{"formula": "monoclinic MoO2(100)/orthorhombic BiNbO4(010) interface", "xc": "r2SCAN+rVV10 with HSE06 band edges", "remark": "this method failed a lab check: a barrier's change between two metals on one substrate", "electron barrier [eV]": 1.18, "hole barrier [eV]": 2.96}
{"formula": "KFeCr2O8", "sg": "P-3", "xc": "r2SCAN+U", "volume [Å³ per atom]": 14.6}
{"formula": "In2SiS3", "sg": "P-1", "case": "(100) surface, ending in In over S, from the bulk band edges", "xc": "r2SCAN+rVV10", "surface electron affinity [eV]": 3.41}
{"formula": "gallium arsenate", "sg": "Cmcm", "xc": "r²SCAN", "energy above hull [meV/atom]": 19, "cohesive energy [eV/atom]": 4.48, "density [g/cm³]": 5.18, "observed": "GaAsO4 (hexagonal, P3121): density 4.2 g/cm³ (calculated from X-ray cell)"}
{"formula": "Sr2CaBiO6", "sg": "R-3", "xc": "r²SCAN", "volume [Å³ per atom]": 15.2}
{"formula": "Hf3Mn", "sg": "Immm", "xc": "r²SCAN", "elastic constant (C11) [GPa]": 253, "elastic constant (C12) [GPa]": 73.3, "elastic constant (C13) [GPa]": 78.9, "elastic constant (C22) [GPa]": 233, "elastic constant (C23) [GPa]": 77.6, "elastic constant (C33) [GPa]": 236}
{"formula": "La4RhSn", "sg": "C2/c", "xc": "r²SCAN", "interband ε2 (0.5 eV)": 58, "interband ε2 (0.75 eV)": 47, "interband ε2 (1 eV)": 37, "interband ε2 (1.25 eV)": 27, "interband ε2 (1.5 eV)": 23, "interband ε2 (2 eV)": 21}
{"formula": "RbKHgSe", "sg": "F-43m", "xc": "r2SCAN+rVV10 shifted to the HSE06 gap", "refractive index at long wavelengths": 2.39, "electronic permittivity": 5.72, "refractive index at 589 nm": 2.75, "onset of direct absorption at 1 per μm [eV]": 2.75, "computed onset above band gap [eV]": 0.10, "onset of direct absorption at 10 per μm [eV]": 2.91}
{"formula": "(H3O)VF6", "sg": "P-1", "xc": "HSE", "computed least direct gap [eV]": 5.04, "computed band gap with spin-orbit coupling [eV]": 5.03}
{"formula": "NaAgSe", "sg": "Cmme", "xc": "HSE", "computed smallest direct gap [eV]": 3.361, "hole mass (harmonic mean over directions) [m_e]": 1.016}
{"formula": "Na2UO4", "sg": "Pbam", "case": "holes", "xc": "HSE06 with spin–orbit coupling", "highest power factor over relaxation time (300 K) [×10¹⁰ W/(m K² s)]": 6.7, "highest power factor over relaxation time (600 K) [×10¹⁰ W/(m K² s)]": 14, "highest power factor over relaxation time (900 K) [×10¹⁰ W/(m K² s)]": 19}
{"formula": "TiVO4", "sg": "Cm", "xc": "r2SCAN+U", "rms displacement along one axis at 298 K (Ti) [Å]": 0.065, "rms displacement along one axis at 298 K (V) [Å]": 0.063, "rms displacement along one axis at 298 K (O) [Å]": 0.081}
{"formula": "C15 TaV2", "sg": "Fd-3m", "xc": "vdW-DF2", "spin moment of Ta [μB]": 0.00, "spin moment of V [μB]": 0.00}
{"formula": "YRh2PtB", "sg": "P4/mmm", "xc": "r²SCAN", "absorption of a small sphere in water (400 to 700 nm) [μm²/μm³]": 12, "absorption of a small sphere in water (700 to 1350 nm) [μm²/μm³]": 2.3}
{"formula": "MgIn5Sn2", "sg": "Pbam", "xc": "r²SCAN", "plasma frequency [eV]": 7.36, "rms Fermi velocity [×10⁵ m/s]": 11.1, "resistivity times mean free path [×10⁻¹⁶ Ω m²]": 10.5, "lowest plasma frequency [eV]": 7.07, "highest plasma frequency [eV]": 7.66, "resistivity times mean free path along best axis [×10⁻¹⁶ Ω m²]": 9.95}
{"formula": "PdV2Te6", "sg": "C2/m", "xc": "r2SCAN+D3(BJ)", "net moment [μB per atom]": 0.37}